First-principles data

The Si$_{B}$ defect in dysprosium borate (C2/c, No. 15) was studied in the study of a defect in HSE06 (with r2SCAN's lattice and size correction) (remark: 4f levels left out), where its impurity donor depth below the bottom of the conduction band with the HSE06 hybrid functional equals 1.66 eV, its HSE06 acceptor ionisation energy of the defect, measured from the top of the valence band equals 5.57 eV and its ionisation energy of the defect's deepest level with respect to the nearer band edge (HSE06) equals 1.66 eV.